Calculated properties

## Rb$_{3}$AgTe (space group P6$_{3}$/m, No. 176)
SevenNet-l3i5 (machine-learned potential) results
compression modulus: 16 GPa